Calculated properties

Compound; Space group; Case; Theory; Result
ScBi3Ru2O9; C2/m; at 20 GPa; LDA; "density of electronic states g(E) within roughly 0.4 eV on either side of the Fermi level 0.507 states/eV per atom; maximum site-projected spin moment 0.000 μB"
Mn₆Ge₂P; P6̄2m; Vac_Ge⁰, supercell size: 27 atoms; HSE06; "density of electronic states g(E) within roughly 0.4 eV on either side of the Fermi level 0.367 states/eV per atom; spin polarisation near the Fermi level -18.23 %; M_tot per cell 61.05 μB; maximum site-projected spin moment 3.811 μB"
Sn2Ta2SSe7; P3m1; +1.6% biaxial strain in the (0001) plane; MS0; density of electronic states g(E) within roughly 0.4 eV on either side of the Fermi level 0.344 states/eV per atom
Sn₂Pt₃S₅Se₅; P3m1; at p = 4 GPa; rev-vdW-DF2; density of electronic states g(E) within roughly 0.4 eV on either side of the Fermi level 0.204 states/eV per atom